According to DFT (r2SCAN), the strontium technetium oxide Sr4Tc5O15 in P4/m, no. 83 has a unit cell volume of 300.5 Å³ and a number of formula units Z of 1.
According to DFT (r2SCAN), the Mn-Co-Ni-Al compound MnCo2NiAl4 in R-3m, no. 166 has a unit cell volume (hexagonal axes, Z = 3) of 293.3 Å³.
At the DFT (r2SCAN) level, the neodymium magnesium boride NdMg35B72 in P6/mmm, no. 191 shows a unit cell volume (108 atoms) of 1045 Å³ and a volume per atom of 9.680 Å³.
At the DFT-LDA level, Lu3In2As5 in C2/m shows a unit cell volume (Z = 2) of 442.0 Å³ and a volume per atom of 22.10 Å³.
At the DFT (r2SCAN) level, PbCd3Se2Te2 in Cm, no. 8 shows a unit cell volume of 431.8 Å³ and a number of formula units Z of 2.
At the DFT (r2SCAN) level, the Ni-Pd-Hg compound NiPd4Hg3 in P4/mmm, no. 123 shows a unit cell volume (Z = 1) of 131.1 Å³ and a volume per atom of 16.39 Å³.
According to r2SCAN+rVV10, the sodium thallium silver oxide Na3TlAg2O6 in C2/m, no. 12 has a unit cell volume of 307.7 Å³ and a number of atoms in the cell of 24.
According to DFT (r2SCAN), the Hf-Co-Ir-Ga compound Hf3Co2IrGa3 in P-62m, no. 189 has a unit cell volume of 141.4 Å³, a number of atoms in the cell of 9 and a volume per atom of 15.71 Å³.
According to DFT (PBEsol), Ru2AsSe in Pmm2 has a unit cell volume (4 atoms) of 66.02 Å³ and a volume per atom of 16.51 Å³.
According to PET-OMat-S (machine-learned potential), L10 CoNi in P4/mmm has a unit cell volume of 21.65 Å³, a number of atoms in the cell of 2 and a volume per atom of 10.82 Å³.
According to DFT (r2SCAN), the Tb-Ni-Al compound TbNiAl2 in Cmcm, no. 63 has a unit cell volume (Z = 4) of 284.5 Å³ and a volume per atom of 17.78 Å³.
At the r2SCAN+rVV10 level, As in Im-3m, no. 229 shows a unit cell volume of 37.14 Å³ and a number of atoms in the cell of 2.
According to Tersoff (force field), ordered Ge0.25Si0.75 in Pmm2, no. 25 has a unit cell volume (12 atoms) of 247.7 Å³.
At the rev-vdW-DF2 level, SiSe2 in P42/mnm shows a unit cell volume (Z = 2) of 129.4 Å³.
According to DFT (r2SCAN), Ti3AlC2 MAX phase has a unit cell volume (Z = 2) of 152.0 Å³.
According to PET-OMAD-S (machine-learned potential), the calcium mercury oxide CaHgO2 in R-3m, no. 166 has a unit cell volume (hexagonal axes, Z = 3) of 203.6 Å³.
According to GFN1-xTB (tight binding), In2Ga2N3As in Cm, no. 8 has a unit cell volume of 271.8 Å³, a number of formula units Z of 2 and a volume per atom of 16.99 Å³.
According to DFT (r2SCAN), Hf4AsN4Te in Pmmm has a unit cell volume of 366.8 Å³, a number of atoms in the cell of 20 and a volume per atom of 18.34 Å³.
According to DFT (r2SCAN), the cesium lead fluoride Cs3Pb2F7 in Pnma, no. 62 has a unit cell volume (48 atoms) of 1133 Å³.
At the DFT (PBEsol) level, the Hf-Ta-Mn compound HfTaMn2 in Cmmm, no. 65 shows a unit cell volume (16 atoms) of 230.8 Å³.
According to DFT (PBEsol), Ti4MoNi in P4/mmm has a unit cell volume (6 atoms) of 89.13 Å³ and a volume per atom of 14.86 Å³.
At the DFT (r2SCAN) level, the mercury bismuth arsenide HgBiAs in P3m1, no. 156 shows a unit cell volume of 87.80 Å³ and a number of formula units Z of 1.
At the r2SCAN+rVV10 level, InSi2P in Pmn21, no. 31 shows a unit cell volume of 361.1 Å³ and a number of formula units Z of 4.
At the DFT (r2SCAN) level, the Hf-Pd-Al compound HfPd14Al in P4/mmm, no. 123 shows a unit cell volume (16 atoms) of 241.3 Å³.
According to WC, ordered Sc0.5In0.5N in C2/c, no. 15 has a unit cell volume of 386.6 Å³ and a number of atoms in the cell of 32.
According to PET-OMat-S (machine-learned potential), the palladium indium selenide Pd8In2Se in P4/mmm, no. 123 has a unit cell volume (11 atoms) of 184.2 Å³ and a volume per atom of 16.75 Å³.
At the DFT (PBEsol) level, C14 ScMn2 in P63/mmc, no. 194 shows a unit cell volume (12 atoms) of 160.6 Å³.
According to DFT (PBEsol), the potassium praseodymium cadmium selenide KPrCdSe3 in Cmcm, no. 63 has a unit cell volume of 701.5 Å³, a number of formula units Z of 4 and a volume per atom of 29.23 Å³.
At the DFT (r2SCAN) level, the silver oxide Ag2O in Ibam, no. 72 shows a unit cell volume of 396.7 Å³ and a number of atoms in the cell of 24.
According to PBE0, AlO(OH) in Cm, no. 8 has a unit cell volume of 172.6 Å³, a number of formula units Z of 6 and a volume per atom of 7.190 Å³.
According to r2SCAN+rVV10, the thulium indium tin bromide TmInSnBr6 in P312, no. 149 has a unit cell volume of 320.9 Å³, a number of atoms in the cell of 9 and a volume per atom of 35.66 Å³.
According to HISS, Si4CGe3 in P3m1, no. 156 has a unit cell volume of 145.2 Å³ and a number of atoms in the cell of 8.